Task: estimate the r²SCAN result for LaMg2Cu2 (space group C2/m).
Answer: mean Bader charge (La) 1.29 e, mean Bader charge (Mg) 1.00 e and mean Bader charge (Cu) -1.65 e

Task: estimate the r2SCAN with HSE06 band edges result for a Br atom occupying a Se lattice site in Cu3POSe3 (space group Cm) (crystallographic site 4b, atomic coordinates (0.03, 0.26, 0.84)).
Answer: transition level above valence band (+1/-1) 0.17 eV and transition level below conduction band (+1/-1) 1.10 eV

Q: What does r2SCAN and r2SCAN+rVV10 give for BaAg2SiSe2S2 (space group C2) (remark: signs depend on the cell's orientation)?
A: The ions' part of the Pockels coefficient (r43) is -4.28 pm/V, the ions' part of the Pockels coefficient (r12) is 1.10 pm/V, the ions' part of the Pockels coefficient (r61) is 0.88 pm/V, the ions' part of the Pockels coefficient (r32) is -1.18 pm/V, the ions' part of the Pockels coefficient (r41) is -1.37 pm/V and the ions' part of the Pockels coefficient (r63) is -0.99 pm/V.

Q: What does r²SCAN give for HfZr4N6 (space group Cmcm)?
A: The field gradient Vzz (Hf) is 39.7 ×10²¹ V/m², the field gradient's asymmetry (Hf) is 0.84, the quadrupole coupling size (Hf) is 3233 MHz and the highest NQR line (Hf) is 640 MHz.